Compound & Space group & Case & Functional & Remark & Result & experiment \\
\hline
C₅H₃At₂N & Fmm2 & - & BEEF-vdW & - & theoretical E_g 2.84 eV & - \\
Ta-Pt-Cu compound Ta₂Pt₉Cu & P4/mmm & - & r²SCAN & - & reflectivity (450 nm) 58 %; reflectivity (550 nm) 61 %; reflectivity (633 nm) 58 %; reflectivity (650 nm) 58 % & - \\
ScInS₃ (scandium indium sulfide) & P2₁/m & 300 K & r2SCAN+rVV10 & - & median speed of heat-carrying phonons along the lowest-κ direction 1.3 km s⁻¹; median phonon scattering time for heat-carrying modes in the direction of poorest heat conduction 13 ps & - \\
CaSc₂Te₄ (calcium scandium telluride) & P2/m & - & HSE06 & - & theoretical E_g 0.87 eV & - \\
Eu-Ag-Ga compound EuAg₄Ga & P6̄m2 & - & r²SCAN & - & modulus of elasticity in shear 25 GPa; E-modulus 68 GPa & - \\
ordered BaMg₀.₅Zn₁.₅Ga₂ & P4̄m2 & - & r²SCAN & metallic, and in good metals electrons carry most of the heat & bulk/shear modulus ratio 1.50; speed of sound (longitudinal) 4.07 km s⁻¹; transverse sound velocity 2.42 km s⁻¹; mean sound speed 2.68 km s⁻¹; Debye temp. 281 K; minimum phonon thermal conductivity 0.62 W/mK & - \\
Sc₃PtAl₃Si₂ (scandium platinum aluminum silicide) & P6̄2m & - & r²SCAN & - & CIELAB lightness L* 78; colour parameter a* -4; CIELAB yellow-blue coordinate b* 3; chroma in the CIE L*a*b* colour space 5 & - \\
ordered Sn₀.₅Ge₀.₅S₀.₅Te₀.₅ & Pm & +3% strain applied along the [010] axis & TM & - & m_h* (harmonic average over directions) 0.238 m_e & - \\
Ba₂OBr₂ & Ibam & - & r2SCAN+rVV10 & - & atomic volume 30.9 Å3/atom & - \\
RbPrSe₂(101̄1) [R3̄m]/GaAs(110) [F4̄3m] interface & - & - & r2SCAN+rVV10 & - & ideal work of separation (W_sep) 0.243 J/m2; closest atomic contact across the interface 2.56 Å; interface dipole -1.23 eV & - \\
Cs2TlMn2Cl7 & I4/mmm & - & r2SCAN+U+rVV10 & - & density of states effective mass for electrons 5.9 m_e; electron effective density of states (Nc) at 300 K 3.6e+20 cm⁻³; separation between the lowest conduction band and the next one of the same spin 0.00 eV; valence-band hole effective mass 8.3 m_e; hole DOS effective mass 9.2 m_e; valence band effective density of states N_v at 300 K 7e+20 cm⁻³ & - \\
cuprous oxide (Cu₂O) & P2₁/m & - & r²SCAN & - & formation energy per atom -0.35 eV atom⁻¹ & Cu2O (cuprite, Pn-3m): formation enthalpy = -170 kJ/mol, or -0.587 eV/atom \\
orthorhombic silver gallium sulfide & - & Sᵢ defect & r2SCAN with HSE06 band edges & - & ε(+2/+1) − E_v 0.08 eV; E_c − ε(+2/+1) 2.30 eV; ε(+1/0) − E_v 0.67 eV; E_c − ε(+1/0) 1.71 eV; ε(0/-2) − E_v 2.18 eV; E_c − ε(0/-2) 0.20 eV & - \\
lutetium oxybromide (LuOBr) & P4/nmm & - & r2SCAN+rVV10 & - & average frequency weighted by the Lu partial VDOS 132 1/cm; average frequency weighted by the O partial VDOS 482 1/cm; average frequency weighted by the Br partial VDOS 101 1/cm & - \\
ordered Mg₀.₂₅Zn₀.₇₅TiO₃ & R3 & temperature: 300 & HSE06 & - & HSE06 κ_ph(300 K) along the crystallographic c axis from the Peierls–Boltzmann equation 4.84 W/mK & - \\
RbAgO(100) [I4/mmm]/MgAl₂O₄(111) [Fd3̄m] interface & - & - & r2SCAN+rVV10 & - & ideal work of separation (W_sep) 2.25 J/m2; closest atomic contact across the interface 1.70 Å; interface dipole 0.07 eV & - \\